Computed values

DFT-r2SCAN gives SrPd4Ga6 (P-6m2, no. 187) a unit cell volume (11 atoms) of 191.1 Å³.

DFT-PBEsol gives CaInAlS4 (Cmcm, no. 63) a unit cell volume (28 atoms) of 663.5 Å³ and a volume per atom of 23.70 Å³.

vdW-DF-cx predicts that ReCl3 (R-3m, no. 166) has a unit cell volume (hexagonal axes) of 1873 Å³ and a number of formula units Z of 18.

MACE-MPA-0 (machine-learned potential) gives LiCrF4 (I4_1/amd, no. 141) a unit cell volume of 277.1 Å³ and a number of formula units Z of 4.